Computed values

Q: What does r2SCAN+rVV10 with HSE06 band edges give for Cu-site Mg (Mg_{Cu}) in orthorhombic La2CuGaSe5 [Cmc2_1] (in the growth regime where the defect forms most readily) (remark: further charges may be stable)?
A: The formation energy with Fermi level at valence band top (charge +1) is -0.97 eV and the formation energy with Fermi level at valence band top (charge 0) is 0.42 eV.

Task: estimate the r2SCAN with HSE06 band edges result for a native O interstitial (O_{i}) in tetragonal ordered Sr0.5Ca0.5O [I4_1/amd] (in the growth regime where the defect forms most readily).
Answer: formation energy with Fermi level at valence band top (charge 0) 1.68 eV, formation energy with Fermi level at valence band top (charge -1) 4.94 eV and formation energy with Fermi level at valence band top (charge -2) 7.94 eV

Q: What does r2SCAN with HSE06 band edges give for As on Si's site in γ-Si3N4 [Fd-3m] (site 8a at 0.12 0.12 0.12, in the growth that favours it most) (remark: further charges may be stable)?
A: The formation energy with Fermi level at valence band top (charge +1) is 0.54 eV, the formation energy with Fermi level at valence band top (charge -1) is 8.95 eV, the formation energy with Fermi level at valence band top (charge -2) is 13.77 eV and the formation energy with Fermi level at valence band top (charge -3) is 19.26 eV.

Q: What does r2SCAN with HSE06 band edges give for a native N interstitial (N_{i}) in tetragonal Sr2ZnN2 [I4/mmm] (in the growth regime where the defect forms most readily)?
A: The formation energy with Fermi level at valence band top (charge +1) is 1.97 eV, the formation energy with Fermi level at valence band top (charge 0) is 2.58 eV, the formation energy with Fermi level at valence band top (charge -1) is 3.80 eV, the formation energy with Fermi level at valence band top (charge -2) is 5.96 eV and the formation energy with Fermi level at valence band top (charge -3) is 7.62 eV.

Q: What does r2SCAN with HSE06 band edges give for Pm on Cu's site in BaCuSeF [P4/nmm] (in the growth that favours it most)?
A: The formation energy with Fermi level at valence band top (charge +2) is 2.34 eV, the formation energy with Fermi level at valence band top (charge +1) is 3.87 eV, the formation energy with Fermi level at valence band top (charge 0) is 5.50 eV, the formation energy with Fermi level at valence band top (charge -1) is 7.61 eV, the formation energy with Fermi level at valence band top (charge -2) is 9.87 eV and the formation energy with Fermi level at valence band top (charge -3) is 12.50 eV.

Task: estimate the r2SCAN with HSE06 band edges result for O-site Cl (Cl_{O}) in Ruddlesden-Popper Sr2TiO4 (lattice site 4e (0, 0, 0.16), growth environment where the defect forms most readily) (remark: further charges may be stable).
Answer: formation energy with Fermi level at valence band top (charge +1) -2.43 eV

Q: What does r2SCAN with HSE06 band edges give for the Zn interstitial (Zn_{i}) in sapphire (Al2O3) (in the growth regime where the defect forms most readily) (remark: further charges may be stable)?
A: The formation energy with Fermi level at valence band top (charge +2) is -2.67 eV, the formation energy with Fermi level at valence band top (charge +1) is 4.12 eV, the formation energy with Fermi level at valence band top (charge 0) is 10.69 eV, the formation energy with Fermi level at valence band top (charge -1) is 18.45 eV, the formation energy with Fermi level at valence band top (charge -2) is 26.04 eV and the formation energy with Fermi level at valence band top (charge -4) is 43.09 eV.

Q: What does r2SCAN with HSE06 band edges give for Mg on La's site in pyrochlore La2Hf2O7 [Fd-3m] (in the growth that favours it most)?
A: The formation energy with Fermi level at valence band top (charge +1) is 1.86 eV, the formation energy with Fermi level at valence band top (charge 0) is 2.18 eV and the formation energy with Fermi level at valence band top (charge -1) is 3.06 eV.

Task: estimate the r2SCAN with HSE06 band edges result for Se-site As (As_{Se}) in monoclinic Cu2HfSe3 [C2/m] (4i, frac. coords. 0.25 0 0.22, growth conditions minimizing the defect's E_form).
Answer: formation energy with Fermi level at valence band top (charge 0) 1.26 eV and formation energy with Fermi level at valence band top (charge -1) 1.30 eV

Task: estimate the r2SCAN with HSE06 band edges result for O-site F (F_{O}) in monoclinic YBiO4 [P2/c] (Wyckoff position 4g (0.24, 0.06, 0.57), in equilibrium with the host's decomposition products).
Answer: formation energy with Fermi level at valence band top (charge +1) -1.30 eV

Task: estimate the r2SCAN+rVV10 with HSE06 band edges result for the Sr vacancy (V_{Sr}) in monoclinic Sr2Si2Se5 [P2_1/c] (lattice site 4e (0.02, 0.16, 0.47), growth environment where the defect forms most readily) (remark: further charges may be stable).
Answer: formation energy with Fermi level at valence band top (charge +2) 1.15 eV, formation energy with Fermi level at valence band top (charge +1) 1.60 eV, formation energy with Fermi level at valence band top (charge 0) 2.22 eV and formation energy with Fermi level at valence band top (charge -2) 3.62 eV

Q: What does r2SCAN+rVV10 with HSE06 band edges give for the H interstitial (H_{i}) in chalcopyrite GaSb0.5As0.5 (in the growth regime where the defect forms most readily)?
A: The formation energy with Fermi level at valence band top (charge +1) is 1.59 eV, the formation energy with Fermi level at valence band top (charge 0) is 2.48 eV and the formation energy with Fermi level at valence band top (charge -1) is 2.58 eV.